α-germanium selenide in #62
functional: rVV10
wavenumber of the lowest-lying optical phonon at the Brillouin zone centre (negative if imaginary): 23.24 cm⁻¹

LaY$_2$MgO in #123
functional: r2SCAN
lanthanum 5d density of states at the Fermi energy per eV per lanthanum atom: 0.99
lanthanum 4f density of states at the Fermi energy per eV per lanthanum atom: 0.088
yttrium 4d density of states at the Fermi energy per eV per yttrium atom: 0.93
oxygen 2p density of states at the Fermi energy per eV per oxygen atom: 0.042

CaAgSeI in #166
functional: rVV10
hole effective mass (harmonic mean over directions): 0.825 mₑ
Hill shear modulus: 12.35 GPa
Hill Young's modulus E$_H$: 32.35 GPa
single-crystal elastic constant C11: 53.84 GPa
single-crystal elastic constant C12: 23.59 GPa

Cu2MnGeS4 in I-42m
functional: r2SCAN
specific isochoric heat capacity c$_v$ at T = 298 K: 0.471 J/(g K)